{"compound": "orthorhombic ordered Sn0.25Si0.25Ge0.5", "space_group": "Pmm2", "method": "HSE06 hybrid DFT", "cell volume V (4 atoms) [Å³]": 99.82}
{"compound": "tetragonal TiTaCN", "space_group": "P4/mmm", "method": "DFT (PBE)", "cell volume V [Å³]": 41.86, "number of formula units Z": 1}
{"compound": "orthorhombic ScNiSn", "space_group": "Pnma", "method": "DFT (PBEsol)", "cell volume V [Å³]": 210.7, "number of formula units Z": 4}
{"compound": "orthorhombic Sn3PbSSe2Te", "space_group": "Pmm2", "method": "DFT (PBEsol)", "cell volume V [Å³]": 218.5, "number of atoms in the cell": 8}
{"compound": "tetragonal Ru2CoPt4Ti", "space_group": "P4/mmm", "method": "DFT (PBEsol)", "remark": "not the ground state", "cell volume V (8 atoms) [Å³]": 111.8}
{"compound": "monoclinic Mg6SeSTe4", "space_group": "Cm", "method": "PET-OMat-S+D3(BJ) (machine-learned potential)", "cell volume V (Z = 2) [Å³]": 711.9, "volume per atom [Å³]": 29.66}
{"compound": "cubic Na7TlCl8", "space_group": "Fm-3m", "method": "r²SCAN+rVV10", "cell volume V [Å³]": 1487, "number of atoms in the cell": 64}
{"compound": "B1 YSb", "method": "DFT-LDA", "cell volume V [Å³]": 222.1, "number of atoms in the cell": 8}
{"compound": "RbLaTiO4", "space_group": "P4/nmm", "method": "HSE06 hybrid DFT", "cell volume V [Å³]": 207.6, "number of formula units Z": 2, "volume per atom [Å³]": 14.83}
{"compound": "monoclinic LuAsO4", "space_group": "P2/c", "method": "HSE06 hybrid DFT", "cell volume V (12 atoms) [Å³]": 132.1, "volume per atom [Å³]": 11.01}
{"compound": "hexagonal PaN", "space_group": "P63mc", "method": "MACE-MPA-0 (machine-learned potential)", "cell volume V (Z = 2) [Å³]": 75.48}
{"compound": "monoclinic NbSeI3", "space_group": "C2/c", "method": "r²SCAN+rVV10", "cell volume V (40 atoms) [Å³]": 1352, "volume per atom [Å³]": 33.80}
{"compound": "Al4Te4BrClI2", "space_group": "P1", "method": "vdW-DF3-opt1", "cell volume V [Å³]": 409.0, "number of formula units Z": 1}
{"compound": "tetragonal YAg2Si2", "space_group": "I4/mmm", "method": "DFT (PBEsol)", "cell volume V (Z = 2) [Å³]": 178.6}
{"compound": "orthorhombic Cr2ZrTi2CP4", "space_group": "Imm2", "method": "DFT (PBEsol)", "cell volume V (Z = 2) [Å³]": 276.4, "volume per atom [Å³]": 13.82}
{"compound": "tetragonal Mg6Zn2CN", "space_group": "P4/mmm", "method": "PET-OMat-S (machine-learned potential)", "cell volume V (10 atoms) [Å³]": 163.9}
{"compound": "rhombohedral Sc4Ti4N7", "space_group": "R3m", "method": "r2SCAN meta-GGA", "cell volume V (hexagonal axes, Z = 3) [Å³]": 495.4}
{"compound": "orthorhombic YCuAlGa", "space_group": "Cmc21", "method": "MS-B86bl", "cell volume V (Z = 4) [Å³]": 286.6}
{"compound": "monoclinic TiRuO4", "space_group": "P21/c", "method": "DFT (PBEsol)", "cell volume V [Å³]": 124.0, "number of atoms in the cell": 12}
{"compound": "1T-GeTe2", "space_group": "P-3m1", "method": "r²SCAN+D4", "cell volume V [Å³]": 85.68, "number of atoms in the cell": 3}
{"compound": "orthorhombic Cs2Hg3S4", "space_group": "Ibam", "method": "vdW-DF-cx", "cell volume V (36 atoms) [Å³]": 1038}
{"compound": "tetragonal LaGdAu", "space_group": "I4mm", "method": "r2SCAN meta-GGA", "cell volume V [Å³]": 172.7, "number of formula units Z": 2, "volume per atom [Å³]": 28.79}
{"compound": "cubic MoFe2Al", "space_group": "Fm-3m", "method": "r2SCAN meta-GGA", "remark": "not the ground state; doubtful", "cell volume V (16 atoms) [Å³]": 207.9, "volume per atom [Å³]": 12.99}
{"compound": "tetragonal IrInO4", "space_group": "I41md", "method": "DFT (PBEsol)", "cell volume V (24 atoms) [Å³]": 280.1, "volume per atom [Å³]": 11.67}
{"compound": "rhombohedral Ge3Si7", "space_group": "R3m", "method": "DFT (PBE)", "cell volume V (hexagonal axes) [Å³]": 642.6, "number of formula units Z": 3}
{"compound": "tetragonal Ti6Ga2C", "space_group": "P4/mmm", "method": "BEEF-vdW", "cell volume V (9 atoms) [Å³]": 137.6, "volume per atom [Å³]": 15.28}
{"compound": "PtNiSi2", "space_group": "P4mm", "method": "rev-vdW-DF2", "cell volume V (Z = 1) [Å³]": 53.46}
{"compound": "cubic Ag", "space_group": "Im-3m", "method": "r2SCAN meta-GGA", "cell volume V (2 atoms) [Å³]": 34.88}
{"compound": "tetragonal UMnC2", "space_group": "P4/nmm", "method": "r2SCAN meta-GGA", "cell volume V (Z = 2) [Å³]": 94.96}
{"compound": "ZrRuSi", "space_group": "Pnma", "method": "DFT-LDA", "cell volume V (Z = 4) [Å³]": 187.1}
{"compound": "tetragonal HfCdZn", "space_group": "P4/nmm", "method": "revTPSS", "cell volume V (6 atoms) [Å³]": 110.1, "volume per atom [Å³]": 18.35}
{"compound": "tetragonal TbPt2Be2", "space_group": "I4/mmm", "method": "r2SCAN meta-GGA", "cell volume V (10 atoms) [Å³]": 155.6}